{"compound": "B3P2As", "space_group": "Cm", "method": "MACE-MPA-0 (machine-learned potential)", "cell volume V [Å³]": 299.8, "number of formula units Z": 4}